compound, symmetry, method, result
monoclinic Ge1 O5 Sr1 Ti1, #14, r2SCAN meta-GGA, elastic constant (C11) 198 GPa; elastic constant (C12) 69.9 GPa; elastic constant (C13) 63.4 GPa; elastic constant (C22) 272 GPa; elastic constant (C23) 76.5 GPa; elastic constant (C33) 201 GPa
orthorhombic P1 Pt1 Sc2, #38, r2SCAN meta-GGA, elastic constant (C11) 195 GPa; elastic constant (C12) 98.4 GPa; elastic constant (C13) 108 GPa; elastic constant (C22) 188 GPa; elastic constant (C23) 70.5 GPa; elastic constant (C33) 223 GPa
orthorhombic Ce1 Cs1 Cu1 S3, #63, r2SCAN+rVV10, elastic constant (C11) 86.9 GPa; elastic constant (C12) 20.7 GPa; elastic constant (C13) 13.8 GPa; elastic constant (C22) 44.8 GPa; elastic constant (C23) 18.8 GPa; elastic constant (C33) 112 GPa
trigonal Br6 Cs1 Sn1 Y1, #149, r2SCAN+rVV10, elastic constant (C11) 23.2 GPa; elastic constant (C12) 20.2 GPa; elastic constant (C13) 9.3 GPa; elastic constant (C33) 6.9 GPa; elastic constant (C44) 5.8 GPa; elastic constant (C15) 2.9 GPa
monoclinic F4 Sn1 V1, #15, r2SCAN+U, elastic constant (C11) 78.3 GPa; elastic constant (C12) 43.4 GPa; elastic constant (C13) 44.5 GPa; elastic constant (C22) 79.0 GPa; elastic constant (C23) 45.1 GPa; elastic constant (C33) 108 GPa
orthorhombic Co1 Ir4 Rh1, #59, r2SCAN meta-GGA, elastic constant (C44) 144 GPa; elastic constant (C55) 232 GPa; elastic constant (C66) 233 GPa
orthorhombic Cu1 Ga4 Pt1 Sr2, #38, r2SCAN meta-GGA, elastic constant (C11) 103 GPa; elastic constant (C12) 58.4 GPa; elastic constant (C13) 29.7 GPa; elastic constant (C22) 128 GPa; elastic constant (C23) 34.1 GPa; elastic constant (C33) 84.6 GPa
tetragonal Cu3 Fe1 Pd12, #123, r2SCAN meta-GGA, elastic constant (C11) 221 GPa; elastic constant (C12) 156 GPa; elastic constant (C13) 160 GPa; elastic constant (C33) 220 GPa; elastic constant (C44) 82.8 GPa; elastic constant (C66) 79.8 GPa
monoclinic Ga2 Sn4 Sr3, #12, r2SCAN meta-GGA, elastic constant (C44) 22.8 GPa; elastic constant (C55) 21.8 GPa; elastic constant (C66) 31.4 GPa; elastic constant (C15) 3.8 GPa; elastic constant (C25) -5.9 GPa; elastic constant (C35) -5.5 GPa
Co2Ir, Cm, r2SCAN meta-GGA, elastic constant (C44) 127 GPa; elastic constant (C55) 125 GPa; elastic constant (C66) 120 GPa; elastic constant (C15) -33.7 GPa; elastic constant (C25) 29.0 GPa; elastic constant (C35) 13.4 GPa
tetragonal Ca1 Ir1 Zn3, #129, r2SCAN meta-GGA, elastic constant (C11) 76.5 GPa; elastic constant (C12) 58.9 GPa; elastic constant (C13) 68.5 GPa; elastic constant (C33) 169 GPa; elastic constant (C44) 14.9 GPa; elastic constant (C66) 55.7 GPa
Ca2LaRuO6, P21/c, r2SCAN meta-GGA, elastic constant (C11) 208 GPa; elastic constant (C12) 117 GPa; elastic constant (C13) 86.3 GPa; elastic constant (C22) 235 GPa; elastic constant (C23) 73.0 GPa; elastic constant (C33) 207 GPa
orthorhombic Li2 Nb1 O3, #71, r2SCAN meta-GGA, elastic constant (C44) 118 GPa; elastic constant (C55) 73.3 GPa; elastic constant (C66) 105 GPa
rhombohedral Al2 C1 Ga1, #166, r2SCAN meta-GGA, elastic constant (C11) 249 GPa; elastic constant (C12) 46.3 GPa; elastic constant (C13) 10.0 GPa; elastic constant (C33) 380 GPa; elastic constant (C44) 21.5 GPa; elastic constant (C14) -18.6 GPa
tetragonal Al1 Hf4 Ru5, #123, r2SCAN meta-GGA, elastic constant (C11) 403 GPa; elastic constant (C12) 110 GPa; elastic constant (C13) 115 GPa; elastic constant (C33) 415 GPa; elastic constant (C44) 84.2 GPa; elastic constant (C66) 95.6 GPa
orthorhombic La3 N2 Sn1, #59, r2SCAN+rVV10, elastic constant (C44) 19.1 GPa; elastic constant (C55) 47.0 GPa; elastic constant (C66) 33.3 GPa
orthorhombic Co3 Y4 Zn1, #25, r2SCAN meta-GGA, elastic constant (C11) 105 GPa; elastic constant (C12) 52.0 GPa; elastic constant (C13) 46.9 GPa; elastic constant (C22) 91.7 GPa; elastic constant (C23) 52.8 GPa; elastic constant (C33) 73.0 GPa
cubic Co1 Ni1 Sc2, #225, r2SCAN meta-GGA, elastic constant (C11) 193 GPa; elastic constant (C12) 62.5 GPa; elastic constant (C44) 64.5 GPa
triclinic Cu1 O10 Te2 V2, #2, r2SCAN meta-GGA, elastic constant (C24) -7.5 GPa; elastic constant (C25) -4.2 GPa; elastic constant (C26) 20.1 GPa; elastic constant (C34) -6.7 GPa; elastic constant (C35) 34.0 GPa; elastic constant (C36) 18.2 GPa
monoclinic Al3 C3 Nb4 Sc2, #15, r2SCAN meta-GGA, elastic constant (C46) -0.5 GPa
triclinic C₈H₁₂CdCl₂N₆O₆, #2, r2SCAN+rVV10, elastic constant (C24) 3.1 GPa; elastic constant (C25) -0.9 GPa; elastic constant (C26) 3.1 GPa; elastic constant (C34) 2.8 GPa; elastic constant (C35) -3.5 GPa; elastic constant (C36) 3.7 GPa
triclinic C₉H₉N₃O₆RbS₂V, #2, r2SCAN+rVV10, elastic constant (C44) 9.1 GPa; elastic constant (C55) 4.6 GPa; elastic constant (C66) 5.3 GPa; elastic constant (C14) 0.3 GPa; elastic constant (C15) 0.3 GPa; elastic constant (C16) -0.1 GPa
trigonal Al4 C1 N3 Ti8, #164, r2SCAN meta-GGA, elastic constant (C11) 332 GPa; elastic constant (C12) 68.0 GPa; elastic constant (C13) 88.8 GPa; elastic constant (C33) 305 GPa; elastic constant (C44) 134 GPa; elastic constant (C14) 0.4 GPa
tetragonal Bi5 Sn1 Sr8, #82, r2SCAN+rVV10, elastic constant (C16) -1.8 GPa
BaTaV2O8, P1, r2SCAN+U, elastic constant (C44) 33.6 GPa; elastic constant (C55) 17.9 GPa; elastic constant (C66) 16.6 GPa; elastic constant (C14) -8.2 GPa; elastic constant (C15) -4.1 GPa; elastic constant (C16) 5.2 GPa
Na2AuSn3, P63/mmc, r2SCAN meta-GGA, elastic constant (C11) 85.8 GPa; elastic constant (C12) 40.9 GPa; elastic constant (C13) 17.8 GPa; elastic constant (C33) 61.5 GPa; elastic constant (C44) 14.9 GPa
triclinic cobalt(II) metavanadate, -, r2SCAN+U, elastic constant (C24) -0.7 GPa; elastic constant (C25) 1.6 GPa; elastic constant (C26) -18.3 GPa; elastic constant (C34) 4.8 GPa; elastic constant (C35) -13.6 GPa; elastic constant (C36) -27.9 GPa
orthorhombic Cr3 Ir5, #38, r2SCAN meta-GGA, elastic constant (C11) 510 GPa; elastic constant (C12) 114 GPa; elastic constant (C13) 131 GPa; elastic constant (C22) 524 GPa; elastic constant (C23) 157 GPa; elastic constant (C33) 514 GPa
monoclinic Be2 H1 P1, #6, r2SCAN meta-GGA, elastic constant (C11) 152 GPa; elastic constant (C12) 50.3 GPa; elastic constant (C13) 28.2 GPa; elastic constant (C22) 215 GPa; elastic constant (C23) 28.2 GPa; elastic constant (C33) 137 GPa
tetragonal Al1 Fe2 Ga1 Ru4, #123, r2SCAN meta-GGA, elastic constant (C11) 418 GPa; elastic constant (C12) 109 GPa; elastic constant (C13) 174 GPa; elastic constant (C33) 355 GPa; elastic constant (C44) 155 GPa; elastic constant (C66) 90.9 GPa
orthorhombic Ir1 O4 Rh1, #65, r2SCAN meta-GGA, elastic constant (C11) 544 GPa; elastic constant (C12) 65.8 GPa; elastic constant (C13) 195 GPa; elastic constant (C22) 489 GPa; elastic constant (C23) 195 GPa; elastic constant (C33) 601 GPa
KBiP2Se6, P21, r2SCAN+rVV10, elastic constant (C11) 39.3 GPa; elastic constant (C12) 13.4 GPa; elastic constant (C13) 15.1 GPa; elastic constant (C22) 31.5 GPa; elastic constant (C23) 17.1 GPa; elastic constant (C33) 30.9 GPa